At the r2SCAN+rVV10 level, the francium yttrium cadmium sulfide FrYCdS3 (space group Cmcm, no. 63) shows an energy separation between the two highest valence bands of 0.00 eV.

At the r²SCAN level, the strontium palladium titanium oxide Sr2PdTiO6 (space group Fm-3m, no. 225) shows an energy separation between the two highest valence bands of 0.00 eV.

At the r2SCAN+rVV10 level, C18H24Br4I2S8 (space group C2/m, no. 12) shows an energy separation between the two highest valence bands of 0.34 eV.